First-principles data

Crystal  Space group  Method  Result
Hg₆S₄SeTe  P3m1, #156  DFT-LDA  unit-cell volume 321.0 Å³; number of atoms in the cell 12
CsKZrF₆  P312, #149  DFT-LDA  unit-cell volume (9 atoms) 190.2 Å³
Ge₂Sb₂Te₅  Cm, #8  PET-OMat-S (machine-learned potential)  unit-cell volume (18 atoms) 581.8 Å³
SbNbTe₄  Pmn2₁, #31  PBE+D3(BJ)  unit-cell volume 327.4 Å³; number of formula units Z 2
Ag₅CuGaSn  Pmm2, #25  PET-OMat-S (machine-learned potential)  unit-cell volume (Z = 1) 141.6 Å³
Zr₃Si₄C₇  R3m, #160  r2SCAN meta-GGA  unit-cell volume (hexagonal axes) 540.2 Å³; number of formula units Z 3
SrCdBi₂  I4/mmm, #139  r2SCAN meta-GGA  unit-cell volume (Z = 4) 508.8 Å³; volume per atom 31.80 Å³
Sc₃Ni₂Zn  P4/mmm, #123  DFT-LDA  unit-cell volume (6 atoms) 91.51 Å³